Calculated properties

MgRhCuSn [F-43m]
functional: r²SCAN
density of states at the Fermi level with spin-orbit coupling: 0.39 per eV per atom